Simulation summary

With r²SCAN, we obtain for AlMn3C2 (P6_3/mmc, hexagonal) a volume of the conventional unit cell (Z = 2) of 126.0 Å³.

With GGA-PBE, we obtain for NbTe4 (P4/mcc, tetragonal) a volume of the conventional unit cell of 303.8 Å³, a number of atoms in the cell of 10 and a volume per atom of 30.38 Å³.

With r²SCAN, we obtain for GaIn6N7 (R3, rhombohedral) a volume of the conventional unit cell (hexagonal axes, 42 atoms) of 628.9 Å³.

Calculations on AlHg2AgO4 (I-42m, tetragonal) with r²SCAN yield a volume of the conventional unit cell of 239.7 Å³ and a number of formula units Z of 2.